Simulation summary

Rb3K2AgSb2 (R-3m) was studied in GGA-PBEsol, where its lowest optical phonon at the zone centre (negative if imaginary) equals 37.22 cm⁻¹.